DFT results

Q: What does r²SCAN give for MoSb2O6 (P-1)?
A: The computed SOC-corrected minimum direct gap is 1.75 eV.

Q: What does r2SCAN+rVV10 give for AuAlSe2 (Ibam)?
A: The computed SOC-corrected minimum direct gap is 1.60 eV.

Q: What does r2SCAN+rVV10 give for Tl2SnTeS5 (Cmc21)?
A: The computed SOC-corrected minimum direct gap is 0.21 eV.

Task: estimate the r2SCAN+rVV10 result for NH4AgWS4 (I-4).
Answer: computed SOC-corrected minimum direct gap 2.09 eV